C15H9BrCrO3 (P-1) was studied in r2SCAN+rVV10, where its hole mass (at 13° from the normal to the bc plane) equals 38 m_e.
KLiNpBr5 (C2/c) was studied in r2SCAN+rVV10, where its hole mass (at 6° from c) equals 3.3 m_e, its hole mass (at 6° from the normal to the bc plane) equals 18 m_e and its hole mass (along b) equals 48 m_e.